First-principles data

crystal, space group, functional, remark, result
ordered Cd0.75Mg0.25S, R3m, r²SCAN, -, "unit-cell volume (hexagonal axes, 24 atoms) 593.4 Å³; volume per atom 24.73 Å³"
Ba8Fe8O21, P1, r2SCAN+U, -, volume of the unit cell 532.1 Å³; number of atoms in the cell 37
Sr2SbSnP, P2_1/m, r²SCAN, -, unit-cell volume (Z = 2) 337.3 Å³; volume per atom 33.73 Å³
Pt5PdCo4Ni2, Imm2, r²SCAN, "doubtful: the run may have ended in a false, metastable or unconverged electronic or spin state", conventional cell volume (Z = 2) 318.8 Å³; volume per atom 13.28 Å³
Co3GaAl2In, C2/m, PET-OMat-S (machine-learned potential), -, volume of the conventional unit cell 199.4 Å³; number of formula units Z 2
Ga2Al2Te5Se, P1, LDA, -, unit cell volume 295.0 Å³; number of formula units Z 1; volume per atom 29.50 Å³
trigonal yttrium oxyfluoride, -, r²SCAN, -, unit cell volume (hexagonal axes) 236.0 Å³; number of atoms in the cell 18
C, Fmmm, LDA, -, volume of the conventional unit cell (8 atoms) 67.25 Å³
Na3CuAgAuC6, Cm, PBEsol, -, volume of the conventional unit cell (24 atoms) 423.4 Å³
YInSeS2, Cm, PET-MAD-S 1.6+D3(BJ) (machine-learned potential), -, unit cell volume 265.0 Å³; number of atoms in the cell 10; volume per atom 26.50 Å³
elemental silver, Im-3m, r2SCAN+D3(BJ), -, unit cell volume 34.03 Å³; number of atoms in the cell 2; volume per atom 17.01 Å³
TaNbMo2Co10Al2, Imm2, HISS, -, unit-cell volume (32 atoms) 372.5 Å³; volume per atom 11.64 Å³
CdZnTeSe, R3m, PBEsol, -, unit cell volume (hexagonal axes) 336.7 Å³; number of formula units Z 3
BiInCl6, R-3, PET-OMat-S+D3(BJ) (machine-learned potential), -, cell volume V (hexagonal axes) 635.9 Å³; number of atoms in the cell 24
chalcopyrite MgSnAs2, -, PBEsol, -, unit cell volume (16 atoms) 440.0 Å³
Hf2Al, I4/mmm, revTPSS, -, volume of the unit cell 118.2 Å³; number of atoms in the cell 6
corundum-type vanadium trioxide, -, r²SCAN, -, unit cell volume (hexagonal axes) 297.6 Å³; number of atoms in the cell 30
C13H10ClNO3S, P-1, r2SCAN+rVV10, -, cell volume V (Z = 2) 582.3 Å³
Rb2FeSe2O6, R-3m, PBE+U, -, cell volume V (hexagonal axes) 559.7 Å³; number of formula units Z 3
InGa3N3Sb, Pmm2, GFN1-xTB (tight binding), -, cell volume (Z = 1) 127.2 Å³
Ba2NF, P-3m1, PET-MAD-S 1.6 (machine-learned potential), -, cell volume V (Z = 1) 89.76 Å³
W3Mo2, Fmmm, PBEsol, -, volume of the conventional unit cell (20 atoms) 311.5 Å³
tellurium dioxide, P-42_1m, HSE06+D3, -, volume of the conventional unit cell (Z = 2) 99.60 Å³
Sc2VH6, Immm, r²SCAN, -, unit cell volume (Z = 2) 145.4 Å³